DFT results

When Mg2OSe (Pmmn) is calculated with r2SCAN, the bulk modulus is 90 GPa.

When Cs2Ce2ZrSe6 (C2/m) is calculated with r²SCAN+rVV10, the volume is 35.2 Å³ per atom.

When InGaMoO6 (P4_2nm) is calculated with r2SCAN, the electron mass (in the ab plane) is 1.3 m_e and the electron mass (along c) is 0.53 m_e.

When CsAu2AsSe4 (I222) is calculated with r²SCAN+rVV10, the energy above hull is 57 meV/atom, the cohesive energy is 3.15 eV/atom, the density is 6.17 g/cm³ and the formation energy with spin-orbit coupling is -0.358 eV/atom.

When the La2HfSe5 (100) surface (Pnma) (terminated by Se over Se and 2 La) is calculated with r2SCAN, the tensile surface stress averaged over directions is 0.0 N/m.

When Ca6Te2S3Se (C2) is calculated with r2SCAN, the lowest optical phonon at the zone centre (negative if imaginary) is 91.33 cm⁻¹, the mean electronic relative permittivity is 5.165 and the long-wavelength refractive index (mean over directions) is 2.273.

We ran r²SCAN+rVV10 and r²SCAN on BaSrAgBi (F-43m) and found that its largest longitudinal e is 0.05 C/m², its largest longitudinal d is 1.6 pC/N, its largest shear d is 2.7 pC/N, its size of hydrostatic d is 0.0 pC/N, its largest longitudinal g is 4.1 mV m/N and its largest thickness coupling k2 is 0.0 %.

We ran r²SCAN+rVV10 on CrTi2Se6 (C2/m) and found that its resistivity times mean free path along worst axis is 103 ×10⁻¹⁶ Ω m² and its spin polarisation of current is -9 %.

When ScTiNO2 (I212121) is calculated with HSE06, the density is 4.327 g/cm³, the mean distance to the nearest neighbour is 1.986 Å, the lattice constant a is 5.189 Å, the lattice constant b is 5.406 Å, the lattice constant c is 7.596 Å and the mean distance from the Sc site to its 5 nearest neighbours is 2.149 Å.

When Cr on Sn's site in Ca2Al2Sn2O9 (Pbcn) is calculated with r²SCAN with HSE06 band edges, the unpaired electrons (charge +2) is 0.00, the unpaired electrons (charge +1) is 1, the unpaired electrons (charge 0) is 2 and the unpaired electrons (charge -1) is 3.

We ran r2SCAN on CaAgAl2 (R-3m) and found that its nearest neighbours (Ag–Al) is 2.70 Å, its nearest neighbours (Ca–Ag) is 3.23 Å and its nearest neighbours (Ca–Al) is 3.24 Å.

When HfNbTi2C4 (Cmmm) is calculated with PBEsol, the lowest optical phonon at the zone centre (negative if imaginary) is 171.1 cm⁻¹, the electron-phonon coupling constant λ is 0.439 and the electrons' mean free path at 300 K is 7.664 nm.

When RaPtCm2O5 (P4/mbm) is calculated with r2SCAN, the distance to the next valence band of its spin is 0.00 eV.

When Ni6InSi (P4/mmm) is calculated with r2SCAN, the elastic constant (C11) is 270 GPa, the elastic constant (C12) is 161 GPa, the elastic constant (C13) is 167 GPa, the elastic constant (C33) is 259 GPa, the elastic constant (C44) is 115 GPa and the elastic constant (C66) is 120 GPa.

We ran r²SCAN+rVV10 on PtPbSeTe (Pmn2_1) and found that its formation energy is -0.31 eV per atom.

When C16H17ClN2O3 (P-1) is calculated with r²SCAN+rVV10, the energy above hull is 191 meV/atom, the cohesive energy is 4.92 eV/atom and the density is 1.51 g/cm³.